Holes in L12 Al<sub>3</sub>Y was studied in r²SCAN + spin-orbit coupling (remark: The undoped crystal's own electrons and holes change the coefficient by 10 μV/K or more up to 10²¹ per cm³ at 300 K, up to 10²¹ at 600 K and up to 10²¹ at 900 K, and the second set's often at heavier doping and lower temperature too. Those values, of which some even have their sign reversed, hang on the overlap, and on giving electrons and holes the same relaxation time. r2SCAN can close a real gap. HSE06 gives these bands no gap), where its highest power factor over relaxation time (300 K) equals 0.0011 ×10¹⁰ W/(m K² s).

Electron transport in tetragonal In<sub>2</sub>CuAsS<sub>2</sub> (I-4m2) was studied in HSE06 + spin-orbit coupling, where its highest power factor over relaxation time (300 K) equals 1.2 ×10¹⁰ W/(m K² s), its highest power factor over relaxation time (600 K) equals 3.1 ×10¹⁰ W/(m K² s) and its highest power factor over relaxation time (900 K) equals 5.7 ×10¹⁰ W/(m K² s).

Within HSE06 + spin-orbit coupling, holes in tetragonal barium strontium hafnium oxide (Ba<sub>2</sub>SrHf<sub>2</sub>O<sub>7</sub>) (I4/mmm) is found to have a highest power factor over relaxation time (300 K) of 25 ×10¹⁰ W/(m K² s), a highest power factor over relaxation time (600 K) of 38 ×10¹⁰ W/(m K² s) and a highest power factor over relaxation time (900 K) of 44 ×10¹⁰ W/(m K² s).

Within r²SCAN + spin-orbit coupling, electron transport in trigonal barium calcium tantalum oxide (Ba<sub>3</sub>CaTa<sub>2</sub>O<sub>9</sub>) (P-3m1) is found to have a highest power factor over relaxation time (with a coefficient of at least 100 microvolt per K, 300 K) of 14 ×10¹⁰ W/(m K² s).

Electron transport in rhombohedral La<sub>2</sub>GeI<sub>2</sub> (R-3m) was studied in r²SCAN + spin-orbit coupling (remark: The undoped crystal's own electrons and holes change the coefficient by 10 μV/K or more up to 10¹⁹ per cm³ at 600 K and up to 10²⁰ at 900 K, and the second set's often at heavier doping and lower temperature too. Those values hang on the gap, and on giving electrons and holes the same relaxation time. r2SCAN usually makes a gap too narrow. HSE06 gives these bands a gap of 0.60 eV), where its highest power factor over relaxation time (300 K) equals 21 ×10¹⁰ W/(m K² s), its highest power factor over relaxation time (600 K) equals 39 ×10¹⁰ W/(m K² s) and its highest power factor over relaxation time (900 K) equals 55 ×10¹⁰ W/(m K² s).

Holes in 1T-PtS<sub>2</sub> was studied in HSE06 + spin-orbit coupling, where its highest power factor over relaxation time (300 K) equals 16 ×10¹⁰ W/(m K² s), its highest power factor over relaxation time (600 K) equals 38 ×10¹⁰ W/(m K² s) and its highest power factor over relaxation time (900 K) equals 66 ×10¹⁰ W/(m K² s).

Within r²SCAN + spin-orbit coupling, holes in orthorhombic yttrium bismuth oxide (Y<sub>3</sub>BiO<sub>7</sub>) (Cmcm) is found to have a highest power factor over relaxation time (300 K) of 7.2 ×10¹⁰ W/(m K² s), a highest power factor over relaxation time (600 K) of 16 ×10¹⁰ W/(m K² s) and a highest power factor over relaxation time (900 K) of 20 ×10¹⁰ W/(m K² s).

Within r²SCAN + spin-orbit coupling, electron transport in orthorhombic MgCa<sub>2</sub>AsP (Cmc2<sub>1</sub>) is found to have a highest power factor over relaxation time (with a coefficient of at least 100 microvolt per K, 300 K) of 4.4 ×10¹⁰ W/(m K² s) and a highest power factor over relaxation time (with a coefficient of at least 100 microvolt per K, 600 K) of 15 ×10¹⁰ W/(m K² s).

Electron transport in orthorhombic intermetallic BaCaSn (Pnma) was studied in HSE06 + spin-orbit coupling, where its highest power factor over relaxation time (600 K) equals 15 ×10¹⁰ W/(m K² s) and its highest power factor over relaxation time (900 K) equals 22 ×10¹⁰ W/(m K² s).

Holes in monoclinic copper cadmium aluminum telluride (CuCdAlTe<sub>3</sub>) (Cm) was studied in HSE06 + spin-orbit coupling, where its highest power factor over relaxation time (with a coefficient of at least 100 microvolt per K, 300 K) equals 4.7 ×10¹⁰ W/(m K² s).

Holes in MgZnSeS (P3m1) was studied in r²SCAN + spin-orbit coupling, where its highest power factor over relaxation time (300 K) equals 5.4 ×10¹⁰ W/(m K² s), its highest power factor over relaxation time (600 K) equals 19 ×10¹⁰ W/(m K² s) and its highest power factor over relaxation time (900 K) equals 35 ×10¹⁰ W/(m K² s).

Within HSE, holes in Pb2TmSbO6 (R-3) is found to have a highest power factor over relaxation time (300 K) of 17 ×10¹⁰ W/(m K² s), a highest power factor over relaxation time (600 K) of 40 ×10¹⁰ W/(m K² s) and a highest power factor over relaxation time (900 K) of 57 ×10¹⁰ W/(m K² s).

Holes in BN (P63/mmc) was studied in HSE06 + spin-orbit coupling, where its highest power factor over relaxation time (300 K) equals 8.4 ×10¹⁰ W/(m K² s), its highest power factor over relaxation time (600 K) equals 24 ×10¹⁰ W/(m K² s) and its highest power factor over relaxation time (900 K) equals 46 ×10¹⁰ W/(m K² s).

Hole-type charge carriers in Cd4TeSeS2 (I-42m) was studied in r²SCAN + spin-orbit coupling (remark: The undoped crystal's own electrons and holes change the coefficient by 10 μV/K or more up to 10¹⁸ per cm³ at 900 K, and the second set's often at heavier doping and lower temperature too. Those values hang on the gap, and on giving electrons and holes the same relaxation time. r2SCAN usually makes a gap too narrow. HSE06 gives these bands a gap of 1.44 eV), where its highest power factor over relaxation time (with a coefficient of at least 100 microvolt per K, 300 K) equals 7.2 ×10¹⁰ W/(m K² s).

Electrons in Sn2Nb2O7 (C2/m) was studied in HSE06 + spin-orbit coupling, where its highest power factor over relaxation time (with a coefficient of at least 100 microvolt per K, 300 K) equals 15 ×10¹⁰ W/(m K² s).

Within r²SCAN + spin-orbit coupling, holes in monoclinic BaNaBO<sub>3</sub> (C2/m) (remark: The holes are so heavy that they may hop rather than move in bands, which the calculation assumes) is found to have a highest power factor over relaxation time (300 K) of 9.8 ×10¹⁰ W/(m K² s), a highest power factor over relaxation time (600 K) of 18 ×10¹⁰ W/(m K² s) and a highest power factor over relaxation time (900 K) of 19 ×10¹⁰ W/(m K² s).

Electrons in HfTi2Ni4As4 (Pm) was studied in HSE06 + spin-orbit coupling, where its highest power factor over relaxation time (300 K) equals 2.1 ×10¹⁰ W/(m K² s), its highest power factor over relaxation time (600 K) equals 5.2 ×10¹⁰ W/(m K² s) and its highest power factor over relaxation time (900 K) equals 4.0 ×10¹⁰ W/(m K² s).

Within r²SCAN + spin-orbit coupling, electrons in Cd2Ru(CN)6 (P-31m) is found to have a highest power factor over relaxation time (300 K) of 9.3 ×10¹⁰ W/(m K² s), a highest power factor over relaxation time (600 K) of 21 ×10¹⁰ W/(m K² s) and a highest power factor over relaxation time (900 K) of 32 ×10¹⁰ W/(m K² s).

Electron transport in monoclinic silver cadmium indium sulfide (AgCdInS<sub>3</sub>) (Cm) was studied in HSE06 + spin-orbit coupling, where its highest power factor over relaxation time (300 K) equals 1.6 ×10¹⁰ W/(m K² s), its highest power factor over relaxation time (600 K) equals 4.4 ×10¹⁰ W/(m K² s) and its highest power factor over relaxation time (900 K) equals 7.9 ×10¹⁰ W/(m K² s).

Within HSE06 + spin-orbit coupling, electron transport in hexagonal tungsten nickel phosphide (WNiP<sub>2</sub>) (P6<sub>3</sub>/mmc) is found to have a highest power factor over relaxation time (600 K) of 1.2 ×10¹⁰ W/(m K² s) and a highest power factor over relaxation time (900 K) of 4.0 ×10¹⁰ W/(m K² s).

Electrons in Ba3AlP3 (Cmce) was studied in r²SCAN + spin-orbit coupling (remark: The undoped crystal's own electrons and holes change the coefficient by 10 μV/K or more up to 10¹⁸ per cm³ at 900 K, and the second set's often at heavier doping and lower temperature too. Those values hang on the gap, and on giving electrons and holes the same relaxation time. r2SCAN usually makes a gap too narrow. HSE06 gives these bands a gap of 1.31 eV), where its highest power factor over relaxation time (300 K) equals 3.8 ×10¹⁰ W/(m K² s), its highest power factor over relaxation time (600 K) equals 9.8 ×10¹⁰ W/(m K² s) and its highest power factor over relaxation time (900 K) equals 16 ×10¹⁰ W/(m K² s).

Within r²SCAN + spin-orbit coupling, electron transport in tetragonal copper cadmium indium sulfide (CuCd<sub>2</sub>InS<sub>4</sub>) (I-42m) (remark: The undoped crystal's own electrons and holes change the coefficient by 10 μV/K or more up to 10¹⁸ per cm³ at 900 K, and the second set's often at heavier doping and lower temperature too. Those values hang on the gap, and on giving electrons and holes the same relaxation time. r2SCAN usually makes a gap too narrow. HSE06 gives these bands a gap of 1.47 eV) is found to have a highest power factor over relaxation time (300 K) of 1.3 ×10¹⁰ W/(m K² s), a highest power factor over relaxation time (600 K) of 3.6 ×10¹⁰ W/(m K² s) and a highest power factor over relaxation time (900 K) of 6.6 ×10¹⁰ W/(m K² s).

Within r²SCAN + spin-orbit coupling, holes in triclinic indium selenide (InSe<sub>3</sub>) (P1) (remark: The undoped crystal's own electrons and holes change the coefficient by 10 μV/K or more up to 10¹⁹ per cm³ at 900 K, and the second set's often at heavier doping and lower temperature too. Those values, of which some even have their sign reversed, hang on the gap, and on giving electrons and holes the same relaxation time. r2SCAN usually makes a gap too narrow. HSE06 gives these bands a gap of 1.38 eV) is found to have a highest power factor over relaxation time (300 K) of 13 ×10¹⁰ W/(m K² s), a highest power factor over relaxation time (600 K) of 20 ×10¹⁰ W/(m K² s) and a highest power factor over relaxation time (900 K) of 23 ×10¹⁰ W/(m K² s).

Within HSE06 + spin-orbit coupling, holes in RbK2PdF5 (P4/mbm) (remark: The holes are so heavy that they may hop rather than move in bands, which the calculation assumes) is found to have a highest power factor over relaxation time (300 K) of 6.0 ×10¹⁰ W/(m K² s), a highest power factor over relaxation time (600 K) of 3.8 ×10¹⁰ W/(m K² s) and a highest power factor over relaxation time (900 K) of 2.8 ×10¹⁰ W/(m K² s).